## Dy3GaO6 in Cmc2_1, No. 36
r2SCAN results
rms displacement at 298 K (Dy, a): 0.063 Å
rms displacement at 298 K (Dy, b): 0.064 Å
rms displacement at 298 K (Dy, c): 0.062 Å
rms displacement at 298 K (Ga, a): 0.073 Å
rms displacement at 298 K (Ga, b): 0.066 Å
rms displacement at 298 K (Ga, c): 0.057 Å

## γ-Y2Si2O7
r2SCAN results
rms displacement at 298 K (O, a): 0.091 Å
rms displacement at 298 K (O, b): 0.089 Å
rms displacement at 298 K (O, c): 0.093 Å

## YAgHfS4 in Imma, No. 74
r2SCAN results
rms displacement at 298 K (Ag, a): 0.127 Å
rms displacement at 298 K (Ag, b): 0.140 Å
rms displacement at 298 K (Ag, c): 0.128 Å
rms displacement at 298 K (Y, a): 0.111 Å
rms displacement at 298 K (Y, b): 0.100 Å
rms displacement at 298 K (Y, c): 0.107 Å

## Sc5Si3 in P6_3/mcm, No. 193
r2SCAN results
rms displacement at 298 K (Sc, c): 0.081 Å
rms displacement at 298 K (Sc, perpendicular to c): 0.079 Å
rms displacement at 298 K (Si, c): 0.104 Å
rms displacement at 298 K (Si, perpendicular to c): 0.070 Å

## Ba2Si3O8 in P2_1/c, No. 14
r2SCAN results
rms displacement at 298 K (Ba, a): 0.097 Å
rms displacement at 298 K (Ba, b): 0.098 Å
rms displacement at 298 K (Ba, c): 0.089 Å
rms displacement at 298 K (Si, a): 0.086 Å
rms displacement at 298 K (Si, b): 0.078 Å
rms displacement at 298 K (Si, c): 0.080 Å

## BaB2Se4 in Cc, No. 9
r2SCAN+rVV10 results
rms displacement at 298 K (Ba, a): 0.160 Å
rms displacement at 298 K (Ba, b): 0.132 Å
rms displacement at 298 K (Ba, c): 0.124 Å
rms displacement at 298 K (B, a): 0.118 Å
rms displacement at 298 K (B, b): 0.115 Å
rms displacement at 298 K (B, c): 0.100 Å

## Nd3AgSiSe7 in P63
r2SCAN+rVV10 results
rms displacement at 298 K (Ag, c): 0.148 Å
rms displacement at 298 K (Ag, perpendicular to c): 0.100 Å
rms displacement at 298 K (Nd, c): 0.089 Å
rms displacement at 298 K (Nd, perpendicular to c): 0.090 Å
rms displacement at 298 K (Si, c): 0.078 Å
rms displacement at 298 K (Si, perpendicular to c): 0.091 Å

## Sr3V2H2O5 in Immm
r2SCAN results
rms displacement at 298 K (Sr, a): 0.074 Å
rms displacement at 298 K (Sr, b): 0.078 Å
rms displacement at 298 K (Sr, c): 0.069 Å
rms displacement at 298 K (V, a): 0.061 Å
rms displacement at 298 K (V, b): 0.054 Å
rms displacement at 298 K (V, c): 0.059 Å

## WAl5 in P6322
r2SCAN results
rms displacement at 298 K (W, c): 0.051 Å
rms displacement at 298 K (W, perpendicular to c): 0.052 Å
rms displacement at 298 K (Al, c): 0.070 Å
rms displacement at 298 K (Al, perpendicular to c): 0.074 Å

## LaC6N9 in Cmcm
r2SCAN results
rms displacement at 298 K (La, a): 0.081 Å
rms displacement at 298 K (La, b): 0.113 Å
rms displacement at 298 K (La, c): 0.119 Å
rms displacement at 298 K (C, a): 0.126 Å
rms displacement at 298 K (C, b): 0.143 Å
rms displacement at 298 K (C, c): 0.147 Å

## NiSn2F6 in P-3, No. 147
r2SCAN+U+rVV10 results
rms displacement at 298 K (Ni, c): 0.139 Å
rms displacement at 298 K (Ni, perpendicular to c): 0.092 Å
rms displacement at 298 K (Sn, c): 0.133 Å
rms displacement at 298 K (Sn, perpendicular to c): 0.131 Å
rms displacement at 298 K (F, c): 0.139 Å
rms displacement at 298 K (F, perpendicular to c): 0.133 Å

## BaFe(SeO4)2 in P-1, No. 2
r2SCAN+U results
rms displacement at 298 K (Ba, a): 0.102 Å
rms displacement at 298 K (Ba, b): 0.104 Å
rms displacement at 298 K (Ba, c): 0.119 Å
rms displacement at 298 K (Fe, a): 0.088 Å
rms displacement at 298 K (Fe, b): 0.091 Å
rms displacement at 298 K (Fe, c): 0.096 Å

## Ag2BeSnS4 in I-42m, No. 121
r2SCAN results
rms displacement at 298 K (Ag, c): 0.126 Å
rms displacement at 298 K (Ag, perpendicular to c): 0.203 Å
rms displacement at 298 K (Be, c): 0.118 Å
rms displacement at 298 K (Be, perpendicular to c): 0.110 Å
rms displacement at 298 K (Sn, c): 0.105 Å
rms displacement at 298 K (Sn, perpendicular to c): 0.098 Å

## Ba2InMoO6 in I4/mmm
r2SCAN+U results
rms displacement at 298 K (O, c): 0.096 Å
rms displacement at 298 K (O, perpendicular to c): 0.096 Å

## rhombohedral Al4C3 in R-3m, No. 166
r2SCAN results
rms displacement at 298 K (Al, c): 0.061 Å
rms displacement at 298 K (Al, perpendicular to c): 0.065 Å
rms displacement at 298 K (C, c): 0.062 Å
rms displacement at 298 K (C, perpendicular to c): 0.062 Å

## K5ThF9 in Cmc2_1, No. 36
r2SCAN results
rms displacement at 298 K (F, a): 0.142 Å
rms displacement at 298 K (F, b): 0.140 Å
rms displacement at 298 K (F, c): 0.200 Å

## jeremejevite Al6(BO3)5F3
r2SCAN results
rms displacement at 298 K (Al, c): 0.055 Å
rms displacement at 298 K (Al, perpendicular to c): 0.058 Å
rms displacement at 298 K (B, c): 0.061 Å
rms displacement at 298 K (B, perpendicular to c): 0.060 Å
rms displacement at 298 K (O, c): 0.065 Å
rms displacement at 298 K (O, perpendicular to c): 0.064 Å

## MgBeO2 in Pna2_1, No. 33
r2SCAN results
rms displacement at 298 K (O, a): 0.071 Å
rms displacement at 298 K (O, b): 0.068 Å
rms displacement at 298 K (O, c): 0.071 Å

## C2H2N8O3Pb in C2/c, No. 15
r2SCAN+rVV10 results
rms displacement at 298 K (Pb, a): 0.104 Å
rms displacement at 298 K (Pb, b): 0.122 Å
rms displacement at 298 K (Pb, c): 0.115 Å
rms displacement at 298 K (C, a): 0.089 Å
rms displacement at 298 K (C, b): 0.125 Å
rms displacement at 298 K (C, c): 0.088 Å

## LaCrOS2 in Pnma, No. 62
r2SCAN results
rms displacement at 298 K (La, a): 0.080 Å
rms displacement at 298 K (La, b): 0.068 Å
rms displacement at 298 K (La, c): 0.074 Å
rms displacement at 298 K (Cr, a): 0.064 Å
rms displacement at 298 K (Cr, b): 0.072 Å
rms displacement at 298 K (Cr, c): 0.073 Å

## Ba2In2O5 in Pmm2, No. 25
r2SCAN results
rms displacement at 298 K (O, a): 0.097 Å
rms displacement at 298 K (O, b): 0.096 Å
rms displacement at 298 K (O, c): 0.119 Å

## wurtzite-stannite Cu2MgSiSe4
r2SCAN results
rms displacement at 298 K (Si, a): 0.094 Å
rms displacement at 298 K (Si, b): 0.093 Å
rms displacement at 298 K (Si, c): 0.091 Å
rms displacement at 298 K (Se, a): 0.103 Å
rms displacement at 298 K (Se, b): 0.103 Å
rms displacement at 298 K (Se, c): 0.099 Å

## EuHfS3 in Pnma, No. 62
r2SCAN results
rms displacement at 298 K (S, a): 0.092 Å
rms displacement at 298 K (S, b): 0.094 Å
rms displacement at 298 K (S, c): 0.097 Å

## Ba3CaPdO6 in R-3c
r2SCAN results
rms displacement at 298 K (Ba, c): 0.081 Å
rms displacement at 298 K (Ba, perpendicular to c): 0.079 Å
rms displacement at 298 K (Ca, c): 0.068 Å
rms displacement at 298 K (Ca, perpendicular to c): 0.077 Å
rms displacement at 298 K (Pd, c): 0.057 Å
rms displacement at 298 K (Pd, perpendicular to c): 0.061 Å

## YOF in Pnma
r2SCAN results
rms displacement at 298 K (F, a): 0.092 Å
rms displacement at 298 K (F, b): 0.099 Å
rms displacement at 298 K (F, c): 0.130 Å

## trirutile MgSb2O6
r2SCAN results
rms displacement at 298 K (Mg, c): 0.059 Å
rms displacement at 298 K (Mg, perpendicular to c): 0.071 Å
rms displacement at 298 K (Sb, c): 0.045 Å
rms displacement at 298 K (Sb, perpendicular to c): 0.052 Å
rms displacement at 298 K (O, c): 0.062 Å
rms displacement at 298 K (O, perpendicular to c): 0.075 Å

## Tutton salt Tl2Mg(SeO4)2·6H2O
r2SCAN results
rms displacement at 298 K (Tl, a): 0.186 Å
rms displacement at 298 K (Tl, b): 0.183 Å
rms displacement at 298 K (Tl, c): 0.189 Å
rms displacement at 298 K (Mg, a): 0.136 Å
rms displacement at 298 K (Mg, b): 0.134 Å
rms displacement at 298 K (Mg, c): 0.128 Å

## Sr5(PO4)3F in P6_3/m, No. 176
r2SCAN results
rms displacement at 298 K (Sr, c): 0.080 Å
rms displacement at 298 K (Sr, perpendicular to c): 0.091 Å
rms displacement at 298 K (P, c): 0.072 Å
rms displacement at 298 K (P, perpendicular to c): 0.073 Å
rms displacement at 298 K (O, c): 0.103 Å
rms displacement at 298 K (O, perpendicular to c): 0.108 Å

## NiInF6 in P-1
r2SCAN+U results
rms displacement at 298 K (Ni, a): 0.082 Å
rms displacement at 298 K (Ni, b): 0.083 Å
rms displacement at 298 K (Ni, c): 0.079 Å
rms displacement at 298 K (In, a): 0.090 Å
rms displacement at 298 K (In, b): 0.091 Å
rms displacement at 298 K (In, c): 0.085 Å

## Cu2FeAlO4 in P-3m1, No. 164
r2SCAN+U results
rms displacement at 298 K (O, c): 0.062 Å
rms displacement at 298 K (O, perpendicular to c): 0.071 Å

## KPrO2 in R-3m, No. 166
r2SCAN results
rms displacement at 298 K (K, c): 0.104 Å
rms displacement at 298 K (K, perpendicular to c): 0.125 Å
rms displacement at 298 K (Pr, c): 0.090 Å
rms displacement at 298 K (Pr, perpendicular to c): 0.065 Å
rms displacement at 298 K (O, c): 0.093 Å
rms displacement at 298 K (O, perpendicular to c): 0.086 Å

## CaMn(BO3)2 in R-3, No. 148
r2SCAN+U results
rms displacement at 298 K (Ca, c): 0.073 Å
rms displacement at 298 K (Ca, perpendicular to c): 0.083 Å
rms displacement at 298 K (Mn, c): 0.065 Å
rms displacement at 298 K (Mn, perpendicular to c): 0.053 Å
rms displacement at 298 K (B, c): 0.077 Å
rms displacement at 298 K (B, perpendicular to c): 0.064 Å